Simulation summary

formula, symmetry, theory, result
PdNi, Pm-3m, DFT-PBEsol, unit-cell volume (Z = 1) 25.35 Å³; volume per atom 12.67 Å³
LiCu2Ga, P6_3/mmc, DFT (r2SCAN), unit-cell volume (8 atoms) 105.1 Å³
ScTiTaWC4, R3m, DFT-PBEsol, unit cell volume (hexagonal axes) 256.3 Å³; number of atoms in the cell 24
Ba2SiSb6, C2/m, DFT (r2SCAN), unit cell volume 4893 Å³; number of atoms in the cell 144
Ba3Mn4Zn4As4Te5, P-4m2, r2SCAN+rVV10, unit-cell volume 527.4 Å³; number of formula units Z 1
ZrSi3O8, P3, rigid-ion Morse (force field), cell volume 226.9 Å³; number of atoms in the cell 12; volume per atom 18.91 Å³
SrMoTeO6, P312, hybrid DFT (HSE06), cell volume V 133.1 Å³; number of atoms in the cell 9; volume per atom 14.78 Å³
CoAg3Ti3Al, C222, DFT-PBEsol, volume of the conventional unit cell (Z = 2) 246.0 Å³
FrCrS2, R-3m, DFT-PBEsol, "cell volume V (hexagonal axes, 12 atoms) 272.4 Å³; volume per atom 22.70 Å³"
MnTiTe2, C2/m, r2SCAN+rVV10, volume of the conventional unit cell 759.0 Å³; number of atoms in the cell 32; volume per atom 23.72 Å³
Ti2NbMo3, Imma, DFT (r2SCAN), cell volume V (Z = 4) 385.0 Å³
BaUO3, Pm-3m, DFT (r2SCAN), volume of the unit cell (Z = 1) 88.45 Å³
La2RhPd, P4/mmm, DFT (r2SCAN), unit cell volume 95.05 Å³; number of formula units Z 1
La3O3(BO3), Cmc2_1, DFT (r2SCAN), volume of the conventional unit cell (40 atoms) 605.2 Å³
In2S3, C2/m, DFT (r2SCAN), volume of the conventional unit cell (Z = 4) 464.2 Å³
MgGeNP, P3m1, optB88-vdW, unit cell volume (4 atoms) 69.87 Å³
Sr2Ge, P4_2/mnm, DFT-PBE, conventional cell volume (6 atoms) 262.0 Å³
Al4PAs2Sb, Cm, DFT-PBEsol, volume of the conventional unit cell 379.6 Å³; number of formula units Z 2
ScRhGeAl4, P4/mmm, MS0, unit cell volume 118.5 Å³; number of formula units Z 1; volume per atom 16.93 Å³
Sr4Pt, P2/m, hybrid DFT (HSE06), unit cell volume 234.2 Å³; number of atoms in the cell 5; volume per atom 46.85 Å³
Mg3STe2, I-4m2, PBEsol+D3, unit-cell volume (Z = 2) 345.2 Å³; volume per atom 28.76 Å³
GeSi2O6, C2, CHGNet 0.3.0 (machine-learned potential), unit cell volume 248.9 Å³; number of atoms in the cell 18
ordered Hf0.8Ti0.2C, I4/m, DFT (r2SCAN), unit cell volume 241.2 Å³; number of atoms in the cell 20; volume per atom 12.06 Å³
La2N, P4/mmm, SevenNet-0 (machine-learned potential), unit cell volume (Z = 1) 73.27 Å³
LaPd5, P6/mmm, SevenNet-l3i5 (machine-learned potential), unit cell volume 113.6 Å³; number of atoms in the cell 6
MgNb2Ni3, P4/mmm, HSEsol, unit cell volume 80.60 Å³; number of formula units Z 1
Cs2CaMgAs2, Ibam, r2SCAN+rVV10, conventional cell volume (Z = 4) 795.4 Å³; volume per atom 33.14 Å³
GdRu4Sn6, I-42m, DFT (r2SCAN), volume of the unit cell (Z = 2) 463.3 Å³; volume per atom 21.06 Å³
TaNi2Pd, P2_1/m, DFT (r2SCAN), unit-cell volume (24 atoms) 316.1 Å³
Nb5VIrAu, Pmm2, SOGGA, unit cell volume 130.5 Å³; number of formula units Z 1
ordered Cs0.5K0.5Cl, P4/mmm, DFT (LDA), unit cell volume 112.9 Å³; number of atoms in the cell 4
CsCe12O24, P2/m, r2SCAN+U, unit cell volume 567.9 Å³; number of formula units Z 1